Simulation summary

Calculations on Zr9Mo4Fe intermetallic in P63/mmc with r2SCAN meta-GGA yield a lattice vibrational entropy at 50 K of 48 J/(mol K), a lattice vibrational entropy at 100 K of 168 J/(mol K), a lattice vibrational entropy at 200 K of 364 J/(mol K), a lattice vibrational entropy at 298 K of 494 J/(mol K), a lattice vibrational entropy at 600 K of 732 J/(mol K) and a lattice vibrational entropy at 1000 K of 909 J/(mol K).